DFT results

Crystal & Symmetry & Theory & Real relative permittivity (n² − k²) at 633 nm & ε$_2$ at 633 nm \\
\hline
Al3 Ca4 Cu2 & C2/m, monoclinic & DFT (r2SCAN) & -9.3 & 13 \\